Simulation summary

| crystal | space group | theory | result |
|---|---|---|---|
| rubidium manganese sulfide (Rb2Mn3S4) | Ibam, No. 72 | r2SCAN+DMFT at 600 K, paramagnetic | largest instantaneous local magnetic moment along one axis from DMFT 4.72 μ_B; largest screened local moment along one axis from paramagnetic DMFT 4.69 μ_B; paramagnetic bandgap Eg calculated with DMFT 2.72 eV |
| MgTi3O6 | R-3 | r2SCAN+DMFT at 600 K, paramagnetic | largest instantaneous local magnetic moment along one axis from DMFT 1.37 μ_B; largest screened local moment along one axis from paramagnetic DMFT 0.59 μ_B; gap in the paramagnetic DMFT spectral function 0.0 eV |